DFT results

| Compound | Space group | Functional | Result |
|---|---|---|---|
| As1 K1 Na2 S4 | I-42m, tetragonal | HSE06 hybrid DFT | cell volume V (16 atoms) 422.9 Å³ |
| Br1 Cs1 I2 Sn1 | Pmmm, orthorhombic | PBEsol+D3(BJ) | cell volume V (Z = 1) 199.2 Å³ |